Calculated properties

LiEu$_3$SiO$_4$Cl$_3$ (Pmna)
functional: r2SCAN meta-GGA
distance to the convex hull: 1 meV per atom
cohesive energy (E$_{coh}$): 5.27 eV per atom
density: 4.95 g/cm^3